## monoclinic FeIrAs<sub>4</sub> (iron iridium arsenide) (P2/m)
r2SCAN results
cell volume V: 98.46 Å³
number of formula units Z: 1

## tetragonal BaMoS<sub>4</sub> (barium molybdenum sulfide) (I4<sub>1</sub>/a)
PBEsol results
unit cell volume: 655.4 Å³
number of atoms in the cell: 24

## Cu4Zn4Al (I4/mmm)
r2SCAN results
unit cell volume: 229.9 Å³
number of formula units Z: 2

## rhombohedral ordered ZnSe<sub>0.5</sub>Te<sub>0.5</sub> (R3m)
PBE results
volume of the unit cell (hexagonal axes, 12 atoms): 317.0 Å³

## chalcopyrite silver aluminium sulfide
HSEsol results
volume of the unit cell (Z = 4): 331.4 Å³

## pyrochlore Ru<sub>2</sub>Hg<sub>2</sub>O<sub>7</sub>
MACE-MPA-0 (machine-learned potential) results
unit-cell volume (Z = 8): 1116 Å³

## α-potassium hydrogen difluoride
LDA results
unit cell volume (16 atoms): 195.8 Å³

## SrSc2O4 (Ama2)
r2SCAN results
volume of the unit cell: 478.6 Å³
number of formula units Z: 4
volume per atom: 17.09 Å³

## orthorhombic I2 Na1 O4 Sb3 (Amm2)
r2SCAN results
unit cell volume (20 atoms): 401.4 Å³

## SnSi3O8 (C2)
SevenNet-0 (machine-learned potential) results
volume of the conventional unit cell: 397.0 Å³
number of formula units Z: 2

## tetragonal Sr<sub>2</sub>RuBiO<sub>6</sub> (strontium ruthenium bismuth oxide) (P4/mmm)
PBEsol results
conventional cell volume (10 atoms): 139.4 Å³

## rhombohedral Ge3 Mn1 S1 Se3 (R3m)
PBE results
cell volume (hexagonal axes): 513.3 Å³
number of atoms in the cell: 24

## tetragonal V-Co-Zn compound VCo<sub>2</sub>Zn (P4/mmm)
r2SCAN results
unit-cell volume (4 atoms): 45.87 Å³
volume per atom: 11.47 Å³

## tetragonal Y-Zr-Bi compound YZrBi (P4/nmm)
r2SCAN+rVV10 results
unit cell volume: 158.3 Å³
number of formula units Z: 2

## Co2NiZnC (P4/mmm)
r2SCAN results
volume of the unit cell: 52.40 Å³
number of atoms in the cell: 5
volume per atom: 10.48 Å³

## CuInSn (P42/mmc)
MACE-MPA-0 (machine-learned potential) results
conventional cell volume (Z = 2): 135.4 Å³

## trigonal ordered In<sub>0.5</sub>Ga<sub>0.5</sub>As (P3m1)
LDA results
unit cell volume (4 atoms): 98.98 Å³

## TaMoNb4W6 (I4/mmm)
TPSS results
unit cell volume (Z = 2): 398.0 Å³

## trigonal Mg<sub>3</sub>HgZn<sub>4</sub>Te<sub>8</sub> (magnesium mercury zinc telluride) (P3m1)
PET-MAD-S 1.6 (machine-learned potential) results
cell volume V: 500.5 Å³
number of atoms in the cell: 16
volume per atom: 31.28 Å³

## triclinic C<sub>16</sub>H<sub>11</sub>BrO (P1)
HSE06+D3 results
cell volume V: 307.7 Å³
number of formula units Z: 1

## tetragonal As1 Li2 P1 Zn2 (P-4m2)
LDA results
unit cell volume: 93.38 Å³
number of atoms in the cell: 6

## Ba6Pt2CuBr3 (C2/m)
r2SCAN+rVV10 results
conventional cell volume: 859.0 Å³
number of atoms in the cell: 24

## CsCl-type YCu
RPBE results
unit cell volume: 43.70 Å³
number of formula units Z: 1

## rhombohedral ordered GaP<sub>0.5</sub>Sb<sub>0.5</sub> (R3m)
optB88-vdW results
unit-cell volume (hexagonal axes): 604.4 Å³
number of atoms in the cell: 24

## monoclinic CsPdPtSe<sub>3</sub> (cesium palladium platinum selenide) (C2/m)
r2SCAN+rVV10 results
unit cell volume (24 atoms): 664.8 Å³

## B6P (R-3m)
PBE results
unit cell volume (hexagonal axes): 368.8 Å³
number of atoms in the cell: 42
volume per atom: 8.780 Å³

## rhombohedral In<sub>3</sub>AlSb<sub>4</sub> (indium aluminum antimonide) (R3m)
PBE results
volume of the conventional unit cell (hexagonal axes): 833.6 Å³
number of formula units Z: 3

## orthorhombic MoGaB (molybdenum gallium boride) (Cmcm)
r2SCAN results
volume of the conventional unit cell (12 atoms): 139.2 Å³
volume per atom: 11.60 Å³

## Y4PAsBi2 (P2/m)
rev-vdW-DF2 results
unit cell volume (8 atoms): 217.7 Å³

## trigonal Pt2 S2 Se4 Ti1 (P3m1)
HSE06+D3(BJ) results
unit cell volume (9 atoms): 172.8 Å³

## MgZnS2 (I-42d)
PBEsol+D3 results
volume of the conventional unit cell: 327.8 Å³
number of formula units Z: 4

## rhombohedral Sc<sub>3</sub>Hf<sub>11</sub>C<sub>13</sub> (scandium hafnium carbide) (R-3m)
r2SCAN results
cell volume (hexagonal axes, Z = 6): 2112 Å³
volume per atom: 13.04 Å³